Simulation summary

compound	system	theory	remark	result
C substituting for Ge or Si at the SiO2/Si0.5Ge0.5(001) interface	1.62×10¹⁴ per cm²	HSE06	an idealized interface; this method failed its lab check	interface segregation energy with respect to a bulk-like site in Si0.5Ge0.5 -0.96 eV; ΔV_dopant (electron energy, SiO2 − Si0.5Ge0.5) -0.02 eV
substitutional Sb on the Si site at the MoSi2(110)/Si(001) interface	0.56×10¹⁴ per cm²	r2SCAN	the reference site may not be converged; an idealized interface; this method failed its lab check	E_seg (from bulk Si) -0.79 eV; interface segregation energy with respect to a bulk-like site in MoSi2 -2.16 eV